Crystal, Symmetry, Case, Method, Result
CaCo2Ga3, P6/mmm, -, r²SCAN, energy above the ground-state hull 107 meV atom⁻¹; cohesive energy per atom 3.60 eV/atom; electronic DOS g(EF) 0.60 per eV per atom; bare electronic specific heat coefficient γ 8.46 mJ/(mol K²); ρ_calc 6.37 g/cm3
Co4PtNi3, C2/m, -2.25% biaxial strain in the (100) plane, PBEsol+DMFT, Sommerfeld parameter γ 123.68 mJ/(mol K²)